[DFT (r2SCAN)] ordered Hg₀.₅Cd₀.₅Te (I4̄2d): density = 6.67 g/cm³, energy above competing phases = 5 meV/atom, cohesive energy = 1.90 eV/atom
[DFT (r2SCAN)] CaMgSn (P6₃mc): formation energy = -0.6 eV/atom
[r2SCAN+rVV10] La6US12 (R-3): formation energy = -2.3 eV/atom
[DFT (r2SCAN)] BaSrAuGe₃ (Fmmm): interband ε2 (0.5 eV) = 19, interband ε2 (0.75 eV) = 30, interband ε2 (1 eV) = 22, interband ε2 (1.25 eV) = 15, interband ε2 (1.5 eV) = 13, interband ε2 (2 eV) = 20
[r2SCAN shifted to the HSE06 gap] PmTb₃N₄ (P2/c) (remark: 4f levels left out): calculated onset above band gap = 0.20 eV, onset of direct absorption at 10 per μm = 1.07 eV, direct absorption at 589 nm = 22 per μm, efficiency of an ideal solar cell 0.5 μm thick by direct absorption = 21.7 %
[r2SCAN+rVV10] PdGeS₃ (C2/m): shear modulus = 14.4 GPa, Young's modulus = 37.0 GPa, Poisson ratio = 0.29, density = 4.27 g/cm³, hydrostatic bulk modulus = 23.1 GPa, universal anisotropy index = 5.1; vs measured: PdGeS3 (monoclinic): density 4.298 g/cm³ (X-ray density)
[DFT (r2SCAN)] Nb₂CoGa₃ (P6₃/mmc): electrons per atom (filled shells, Nb 4d) = 4.3, band centre from the Fermi level (filled shells, Nb 4d) = -2.13 eV, electrons per atom (filled shells, Co 3d) = 7.8, band centre from the Fermi level (filled shells, Co 3d) = -2.10 eV, electrons per atom (filled shells, Ga 4s) = 0.9, band centre from the Fermi level (filled shells, Ga 4s) = -7.72 eV
[r2SCAN+rVV10] Rh₂SnTe (P2₁): bulk modulus = 125 GPa